Calculated properties

## CuAu5 (P2/m)
EAM (force field) results
volume of the conventional unit cell (Z = 1): 96.84 Å³
volume per atom: 16.14 Å³

## Sr2PaSe4 (Pbam)
r2SCAN+rVV10 results
unit cell volume: 424.9 Å³
number of atoms in the cell: 14
volume per atom: 30.35 Å³

## Al5Te6 (C2/m)
HSE12s results
unit-cell volume (Z = 2): 563.3 Å³

## LaYN2 (C2/m)
PBEsol results
volume of the unit cell: 261.7 Å³
number of formula units Z: 4

## Ba2Au3 (Cmcm)
r²SCAN results
cell volume V (Z = 4): 616.6 Å³

## ZnIn2GeN4 (I-42m)
B1WC results
unit cell volume: 210.3 Å³
number of atoms in the cell: 16

## Cs2CrF4 (C2/m)
r2SCAN+U results
unit-cell volume (Z = 2): 317.7 Å³

## CuVOSe (Pmm2)
PBEsol results
unit-cell volume: 57.70 Å³
number of atoms in the cell: 4

## Sn2GeSiO8 (C2/m)
r²SCAN results
unit-cell volume (48 atoms): 491.8 Å³
volume per atom: 10.25 Å³

## Fe3NiO (Pm-3m)
PBEsol results
unit cell volume (Z = 1): 52.15 Å³

## zirconium silicon telluride (ZrSiTe) (P4/nmm)
SevenNet-l3i5+D3(BJ) (machine-learned potential) results
remark: doubtful: it relaxed to a cell whose proportions differ from the given one's by over 8%
volume of the unit cell: 121.7 Å³
number of atoms in the cell: 6
volume per atom: 20.28 Å³

## SrPt5 (P6/mmm)
PET-OMat-S (machine-learned potential) results
unit cell volume (Z = 1): 114.7 Å³